[r²SCAN] LiFeCl6 in #2: volume of the unit cell (Z = 1) = 171.1 Å³
[BLYP] rock-salt YS in Fm-3m: volume of the unit cell (Z = 4) = 177.4 Å³
[r²SCAN+rVV10] rhombohedral BaBiO3 in #148: volume of the unit cell (hexagonal axes) = 491.7 Å³, number of formula units Z = 6, volume per atom = 16.39 Å³
[r²SCAN+rVV10] Li7TaO6 in #2: volume of the unit cell (Z = 2) = 248.4 Å³, volume per atom = 8.870 Å³
[r²SCAN+rVV10] ordered SnCdSe0.5Te1.5 in #156 (remark: doubtful: this method may have relaxed the cell to another structure than the given one): volume of the unit cell = 293.4 Å³, number of atoms in the cell = 8
[r²SCAN] Fe6Ga2N in Fm-3m: volume of the unit cell = 416.7 Å³, number of atoms in the cell = 36
[PET-OMat-S (machine-learned potential)] CeIrAl4Ga2 in #123: volume of the unit cell (8 atoms) = 150.0 Å³
[r²SCAN] BaBiO(BO3) in #12: volume of the unit cell (28 atoms) = 436.8 Å³